DFT results

Al1 Ca2 O6 Sb1 (P21/c) was studied in DFT (r2SCAN), where its conventional cell volume (Z = 2) equals 220.4 Å³. Ti2CoAl3 (P4/mmm) was studied in HISS, where its conventional cell volume (6 atoms) equals 85.58 Å³. Within DFT (r2SCAN), the strontium magnesium silicide SrMgSi2 (Pnma) is found to have a conventional cell volume of 728.3 Å³ and a number of formula units Z of 8. Within DFT (PBEsol), the strontium calcium indium nitride SrCaInN (Cmcm) is found to have a conventional cell volume of 377.0 Å³, a number of formula units Z of 4 and a volume per atom of 23.56 Å³. the magnesium zinc oxide MgZn3O4 (Pm-3m) was studied in DFT (r2SCAN), where its conventional cell volume equals 77.24 Å³, its number of formula units Z equals 1 and its volume per atom equals 9.655 Å³. As3 Ba2 Ca2 P1 Sn2 (Cm) was studied in DFT (PBEsol), where its conventional cell volume equals 577.6 Å³, its number of atoms in the cell equals 20 and its volume per atom equals 28.88 Å³. MnTi3O8 (C2/m) was studied in hybrid DFT (HSE06), where its conventional cell volume equals 590.4 Å³ and its number of formula units Z equals 4. Within DFT (PBEsol), Al5PAs2Sb2 (R3m) is found to have a conventional cell volume (hexagonal axes, 30 atoms) of 742.2 Å³. intermetallic Fe3InSnPb (Amm2) was studied in hybrid DFT (HSE06), where its conventional cell volume (12 atoms) equals 241.7 Å³. the calcium zinc fluoride CaZnF4 (I41/amd) was studied in DFT (PBE), where its conventional cell volume equals 296.9 Å³, its number of formula units Z equals 4 and its volume per atom equals 12.37 Å³. Within vdW-DF3-opt2, the niobium boride NbB3 (R-3m) is found to have a conventional cell volume (hexagonal axes) of 236.7 Å³ and a number of atoms in the cell of 24. Zn2HgSSe2 (Cmc21) was studied in DFT (r2SCAN), where its conventional cell volume equals 568.0 Å³, its number of atoms in the cell equals 24 and its volume per atom equals 23.67 Å³.